crystal, space group, method, result
AlIn2P2Sb, "Imm2, #44", AM05, unit cell volume 323.3 Å³; number of atoms in the cell 12
MgMo2O4, "Fd-3m, #227", r2SCAN, unit cell volume 619.1 Å³; number of formula units Z 8